tetragonal SnInAuTe<sub>4</sub> (I-4) by r2SCAN+rVV10 -> m<sub>e</sub>* 0.11 m0
monoclinic VO<sub>4</sub>Cl (P2<sub>1</sub>) by r2SCAN+rVV10 -> lowest optical phonon frequency 75 1/cm, highest Γ-point phonon frequency including LO–TO splitting 1019 1/cm, total hyperbolic bandwidth 495 1/cm, lowest polar transverse optical phonon frequency ω<sub>TO</sub> 109 1/cm
orthorhombic Ir<sub>4</sub>FeMn (Pmmm) by r2SCAN -> atomic volume 13.7 Å³ per atom
BaCrO4 (I41/a) by PBE -> D<sub>calc</sub> 4.34 g/cc, energy above the lowest-energy combination of other phases 29 meV atom⁻¹, atomisation energy per atom 5.51 eV atom⁻¹ [expt.: BaCrO4 (orthorhombic, Pnma): density 4.498 g/cm³ (288 K)]
trigonal Eu<sub>2</sub>PF<sub>2</sub> (P-3m1) by r2SCAN -> D<sub>calc</sub> 6.26 g/cc, energy above the lowest-energy combination of other phases 22 meV atom⁻¹, atomisation energy per atom 4.88 eV atom⁻¹, electronic DOS g(E<sub>F</sub>) 1.25 per eV per atom
tetragonal lithium amide by r2SCAN -> D<sub>calc</sub> 1.22 g/cc, energy above the lowest-energy combination of other phases -80 meV atom⁻¹, atomisation energy per atom 3.32 eV atom⁻¹ [expt.: density 1.18 g/cm³ (given as specific gravity)]
tetragonal Fe<sub>2</sub>TlS<sub>2</sub> (I4/mmm) by r2SCAN -> maximum magnetic moment on an individual atom 3.19 Bohr magnetons, net magnetization 0.83 T, unsigned degree of spin polarisation at E<sub>F</sub> 100 %, energetic preference for ferromagnetism over the lowest-lying alternative ordering 10 meV per magnetic atom
rhombohedral HgPbO<sub>2</sub> (R-3m) by SevenNet-l3i5 (machine-learned potential) -> atomic volume 22.0 Å³ per atom
cubic InPd<sub>6</sub>Sm (Fm-3m) by r2SCAN -> D<sub>calc</sub> 11.17 g/cc, energy above the lowest-energy combination of other phases 21 meV atom⁻¹, electronic DOS g(E<sub>F</sub>) 0.40 per eV per atom
half-Heusler NiTiSb by PBEsol -> elastic stiffness constant C<sub>44</sub> 63.09 GPa, isotropic Poisson ratio (VRH) 0.302, isotropic aggregate V<sub>P</sub> 5.484 km/s, S-wave velocity of the polycrystalline material 2.923 km/s, θ<sub>D</sub> from elastic constants 379.0 K
tetragonal NiPtGe (I-4m2), (001)-plane biaxial strain: -1.5% by PBE -> atomic volume 15.4 Å³ per atom
triclinic VMn<sub>2</sub>O<sub>4</sub> (P-1) by r2SCAN -> D<sub>calc</sub> 4.88 g/cc, atomisation energy per atom 5.49 eV atom⁻¹